Simulation summary

According to PBEsol, NbWVO9 (space group #156) (remark: doubtful) has a unit cell volume (Z = 1) of 165.9 Å³ and a volume per atom of 13.83 Å³. According to PBEsol, Cu3Au-type Pt3Pb has a unit cell volume (Z = 1) of 67.33 Å³. According to PBE, NaCl-type InTe has a unit cell volume of 248.5 Å³ and a number of atoms in the cell of 8. According to r2SCAN, Gd8Si4O19 (space group P1) has a unit cell volume of 825.2 Å³ and a number of formula units Z of 2. According to PET-OMat-S (machine-learned potential), Co3Ga (space group #139) has a unit cell volume (8 atoms) of 91.50 Å³. According to PBEsol, Fr2P3 (space group #69) has a unit cell volume of 1441 Å³ and a number of formula units Z of 8. According to r2SCAN, LiBa2Sr2AgSc2HfO8Te2 (space group #119) has a unit cell volume of 660.1 Å³, a number of atoms in the cell of 38 and a volume per atom of 17.37 Å³. According to PBE, fcc Nb has a unit cell volume (4 atoms) of 74.75 Å³.